Calculated properties

SnBrCl (P21/c) / r2SCAN+rVV10 / formation energy from the elements: -1.03 eV atom⁻¹
NaAgCo2O4 (sodium silver cobalt oxide) (P-6m2, hexagonal) / r2SCAN+U / formation energy from the elements: -1.23 eV atom⁻¹
Rb2LiVCl6 (R-3m) / r2SCAN+U / formation energy from the elements: -1.96 eV atom⁻¹
Al3B4 (aluminum boride) (Immm, orthorhombic) / r2SCAN / formation energy from the elements: 0.05 eV atom⁻¹
Ca-Ir-Ga compound CaIr4Ga4 (I4/mmm, tetragonal) / r2SCAN / formation energy from the elements: -0.58 eV atom⁻¹
ordered Mg0.25Zn0.75O (P-43m, cubic) / PBE+D3(BJ) / formation energy from the elements: -1.89 eV atom⁻¹
Rb2TlLu2F9 (P-3m1) / HSE06 / formation energy from the elements: -3.46 eV atom⁻¹
OsB2 (R-3m) / r2SCAN / formation energy from the elements: -0.14 eV atom⁻¹